Calculated properties

When Cu2Si2AsP3 [C2] is calculated with r2SCAN, the Cv (T = 50 K) is 37.6 J/(mol K), the Cv (T = 100 K) is 88.0 J/(mol K), the Cv (T = 200 K) is 148.0 J/(mol K), the Cv (T = 298 K) is 172.8 J/(mol K), the Cv (T = 600 K) is 192.0 J/(mol K) and the Cv (T = 1000 K) is 196.8 J/(mol K).
We ran r2SCAN on Be4BaLi2O6 [P4/ncc] and found that its Cv (T = 50 K) is 20 J/(mol K), its Cv (T = 100 K) is 57 J/(mol K), its Cv (T = 200 K) is 143 J/(mol K), its Cv (T = 298 K) is 205 J/(mol K), its Cv (T = 600 K) is 283 J/(mol K) and its Cv (T = 1000 K) is 308 J/(mol K).
When WBaO4 [I41/amd] is calculated with r2SCAN, the Cv (T = 50 K) is 39.0 J/(mol K), the Cv (T = 100 K) is 70.8 J/(mol K), the Cv (T = 200 K) is 100.8 J/(mol K), the Cv (T = 298 K) is 116.4 J/(mol K), the Cv (T = 600 K) is 137.4 J/(mol K) and the Cv (T = 1000 K) is 144.6 J/(mol K). Measurements on WBaO4 (I41/a) find a heat capacity of 133.8 J/(mol K) (298 K).
When tetragonal Ni3Ta is calculated with r2SCAN, the Cv (T = 50 K) is 18.4 J/(mol K), the Cv (T = 100 K) is 56.8 J/(mol K), the Cv (T = 200 K) is 85.2 J/(mol K), the Cv (T = 298 K) is 92.8 J/(mol K), the Cv (T = 600 K) is 98.0 J/(mol K) and the Cv (T = 1000 K) is 99.2 J/(mol K).
When B-type Y2O3 is calculated with r2SCAN, the Cv (T = 50 K) is 14.5 J/(mol K), the Cv (T = 100 K) is 42.0 J/(mol K), the Cv (T = 200 K) is 82.5 J/(mol K), the Cv (T = 298 K) is 101.0 J/(mol K), the Cv (T = 600 K) is 118.0 J/(mol K) and the Cv (T = 1000 K) is 122.0 J/(mol K). Measurements on Y2O3 (Ia-3) find a heat capacity of 102.4 J/(mol K) (298.26 K).
We ran r2SCAN on Zn3Hf3C [Fd-3m] and found that its Cv (T = 50 K) is 50.4 J/(mol K), its Cv (T = 100 K) is 108.5 J/(mol K), its Cv (T = 200 K) is 144.9 J/(mol K), its Cv (T = 298 K) is 158.2 J/(mol K), its Cv (T = 600 K) is 170.1 J/(mol K) and its Cv (T = 1000 K) is 172.9 J/(mol K).
When TaIn2BiO8 [Cmmm] is calculated with r2SCAN, the Cv (T = 50 K) is 42 J/(mol K), the Cv (T = 100 K) is 104 J/(mol K), the Cv (T = 200 K) is 188 J/(mol K), the Cv (T = 298 K) is 234 J/(mol K), the Cv (T = 600 K) is 280 J/(mol K) and the Cv (T = 1000 K) is 292 J/(mol K).
When Lu2GeO5 [C2/c] is calculated with r2SCAN, the Cv (T = 50 K) is 31.2 J/(mol K), the Cv (T = 100 K) is 72.8 J/(mol K), the Cv (T = 200 K) is 124.8 J/(mol K), the Cv (T = 298 K) is 152.8 J/(mol K), the Cv (T = 600 K) is 184.0 J/(mol K) and the Cv (T = 1000 K) is 193.6 J/(mol K).
When tetragonal YC2 [I4/mmm] is calculated with r2SCAN, the Cv (T = 50 K) is 9.6 J/(mol K), the Cv (T = 100 K) is 24.3 J/(mol K), the Cv (T = 200 K) is 45.9 J/(mol K), the Cv (T = 298 K) is 55.5 J/(mol K), the Cv (T = 600 K) is 66.3 J/(mol K) and the Cv (T = 1000 K) is 70.8 J/(mol K).
We ran r2SCAN on TiMgN2 [Pnma] and found that its Cv (T = 50 K) is 4.0 J/(mol K), its Cv (T = 100 K) is 18.4 J/(mol K), its Cv (T = 200 K) is 50.4 J/(mol K), its Cv (T = 298 K) is 70.0 J/(mol K), its Cv (T = 600 K) is 90.4 J/(mol K) and its Cv (T = 1000 K) is 96.4 J/(mol K).
We ran r2SCAN on BiCu2F6 [C2/m] and found that its Cv (T = 50 K) is 60.3 J/(mol K), its Cv (T = 100 K) is 124.2 J/(mol K), its Cv (T = 200 K) is 184.5 J/(mol K), its Cv (T = 298 K) is 204.3 J/(mol K), its Cv (T = 600 K) is 218.7 J/(mol K) and its Cv (T = 1000 K) is 222.3 J/(mol K).
When HfS2 [R-3m] is calculated with r2SCAN+rVV10, the Cv (T = 50 K) is 17.1 J/(mol K), the Cv (T = 100 K) is 37.5 J/(mol K), the Cv (T = 200 K) is 60.3 J/(mol K), the Cv (T = 298 K) is 67.5 J/(mol K), the Cv (T = 600 K) is 72.9 J/(mol K) and the Cv (T = 1000 K) is 74.1 J/(mol K).